Computed values

r²SCAN, of the electrons alone, at long wavelengths predicts that Tl$_{5}$TiF$_{9}$ [Pmc2$_{1}$, #26] has a birefringence of 0.018 and a refractive index of 1.841. r²SCAN, of the electrons alone, at long wavelengths predicts that CaPb$_{3}$Te$_{4}$ [Pm$\bar{3}$m, #221] has a birefringence of 0.000 and a refractive index of 4.240. Experiment gives LiAlO2 (orthorhombic, Pna21) a refractive index of 1.615 (at 589 nm, greatest principal value). r²SCAN, of the electrons alone, at long wavelengths gives LiAlO$_{2}$ [Ia$\bar{3}$d, #230] a birefringence of 0.000 and a refractive index of 1.534. r²SCAN0, of the electrons alone, at long wavelengths predicts that Cs$_{2}$HfF$_{6}$ [P$\bar{3}$m1, #164] has a birefringence of 0.021 and a refractive index of 1.464. As measured, Al2O3 (R-3c) has a size of the birefringence of 0.008 (sapphire, single crystal, at 1053 nm) and a refractive index of 1.761 (sapphire, single crystal, at 775 nm). r²SCAN, of the electrons alone, at long wavelengths gives α-Al2O3 [R-3c] a birefringence of 0.009 and a refractive index of 1.749. r²SCAN+rVV10 with independent particles and G0W0's gap, at long wavelengths predicts that γ-CuI (r2SCAN+rVV10 optimized structure) has a birefringence of 0.000. Measurements on CaO (cubic, Fm-3m) find a refractive index of 1.837 (293 K). HSE06, of the electrons alone, at long wavelengths gives CaO [F-43m] a birefringence of 0.000 and a refractive index of 1.702. r²SCANh, of the electrons alone, at long wavelengths gives Mg$_{2}$Ti$_{3}$O$_{8}$ [C2/m, #12] a birefringence of 0.347 and a refractive index of 2.080. r²SCAN, of the electrons alone, at long wavelengths gives Li$_{7}$I$_{8}$ [C2/m, #12] a birefringence of 0.190 and a refractive index of 2.001. r²SCAN, of the electrons alone, at long wavelengths gives CaScB$_{3}$O$_{7}$ [P2$_{1}$, #4] a birefringence of 0.039 and a refractive index of 1.862.